First-principles data

compound; space group; functional; result
SnAgSc2; P4/mmm; r2SCAN; "unit cell volume 85.00 Å³; number of formula units Z 1"
AlGa5As6; P3m1; PET-OMat-S (machine-learned potential); unit cell volume (Z = 1) 285.2 Å³
GaPd; Pnma; HSE06; "unit cell volume 121.5 Å³; number of atoms in the cell 8"
Hf2ZrGeO8; Pmm2; MACE-MPA-0 (machine-learned potential); unit cell volume (Z = 1) 134.6 Å³
MnAuSrAs2; I-4m2; PET-OMat-S (machine-learned potential); "unit cell volume 222.2 Å³; number of atoms in the cell 10"
double perovskite Ba2NaO6I; -; PBEsol; unit cell volume (40 atoms) 586.7 Å³
Pb2Cd2S3Te; Cm; PET-MAD-S 1.6 (machine-learned potential); "unit cell volume 410.0 Å³; number of formula units Z 2"
La2MgSiSe6; R-3; SevenNet-0 (machine-learned potential); unit cell volume (hexagonal axes, Z = 3) 772.4 Å³
zinc-blende gallium phosphide; -; PBE+D3; "unit cell volume 165.3 Å³; number of atoms in the cell 8; volume per atom 20.66 Å³"
Ga2Mg2Se5; P-3m1; r2SCAN+rVV10; "unit cell volume 208.7 Å³; number of formula units Z 1; volume per atom 23.19 Å³"
C8H16Cl3N4S2Sb; P-1; r2SCAN+rVV10; "unit cell volume 819.4 Å³; number of formula units Z 2"
ordered Ta1.5Nb0.5O5; Cm; PET-OMat-S (machine-learned potential); "unit cell volume 398.1 Å³; number of atoms in the cell 28"
Ag5CuSe4; Immm; r2SCAN; "unit cell volume (Z = 2) 412.2 Å³; volume per atom 20.61 Å³"
Zr5C2N3; C2/m; PET-MAD-S 1.6 (machine-learned potential); "unit cell volume 250.3 Å³; number of atoms in the cell 20"
AlGaNAs; P-4m2; LDA; unit cell volume (Z = 2) 125.2 Å³
ordered CdS0.75Se0.25; Pmc2_1; r2SCAN; "unit cell volume (16 atoms) 420.7 Å³; volume per atom 26.29 Å³"